DFT results

compound & space group & system & functional & least direct gap by G0W0 from r2SCAN [eV] & excess of the least direct gap over the band gap by G0W0 from r2SCAN [eV] \\
\hline
CdZn2Te2S & Cmc21 & start: r²SCAN & G0W0 from r2SCAN & 2.45 & 0.00 \\